HSE06 gives Rb₃OI in Pm3̄m a bulk modulus K at the HSE06 level of 18 GPa, a modulus of rigidity from HSE06 of 11 GPa and a HSE06 Young's modulus of 28 GPa. HSE06 gives Cu₂IrMoRe₂S₈ in I4̄2m a bulk modulus K at the HSE06 level of 140 GPa, a modulus of rigidity from HSE06 of 63 GPa and a HSE06 Young's modulus of 163 GPa. HSE06 predicts that GeMoO₄ in P2₁/c has a bulk modulus K at the HSE06 level of 253 GPa, a modulus of rigidity from HSE06 of 122 GPa and a HSE06 Young's modulus of 315 GPa. HSE06 gives ScHfVSiO₈ in I4̄m2 a bulk modulus K at the HSE06 level of 202 GPa, a modulus of rigidity from HSE06 of 82 GPa and a HSE06 Young's modulus of 216 GPa.